the (100) Pb7SnTe8 surface (Fm-3m) was studied in r2SCAN+rVV10, where its surface semilocal electron affinity equals 3.64 eV and its surface semilocal ionisation energy equals 4.23 eV. the (11-1) Ag2Ga2TeSe3 surface (C2) was studied in r2SCAN+rVV10, where its surface semilocal electron affinity equals 4.57 eV and its surface semilocal ionisation energy equals 5.47 eV. Within r2SCAN+rVV10, the (010) surface of V2W8Mo2O35 (P-1) (remark: a learned potential puts a cut that couldn't be used 0.38 J/m² lower) is found to have a surface semilocal electron affinity of 6.35 eV and a surface semilocal ionisation energy of 7.96 eV. Within r2SCAN+rVV10, the (110) beryllium hydrogencarbonate surface (P4122) is found to have a surface semilocal electron affinity of 0.62 eV and a surface semilocal ionisation energy of 7.37 eV. Within r2SCAN+rVV10, the (111) surface of Cs2NaYCl6 (Fm-3m) (remark: about 1.4 eV more on a face of like energy) is found to have a surface semilocal electron affinity of 0.70 eV and a surface semilocal ionisation energy of 6.29 eV. the (10-1) lanthanum monosilicate surface (P21/c) was studied in DFT-r2SCAN, where its surface semilocal electron affinity equals 1.10 eV and its surface semilocal ionisation energy equals 6.21 eV. Within r2SCAN+rVV10, the (001) palladium(II) selenite surface (P21/m) is found to have a surface semilocal electron affinity of 4.21 eV and a surface semilocal ionisation energy of 5.54 eV.